{"formula": "Al2AsSb", "sg": "P-4m2", "xc": "r2SCAN+D3(BJ)", "unit cell volume [Å³]": 102.8, "number of formula units Z": 1, "volume per atom [Å³]": 25.70}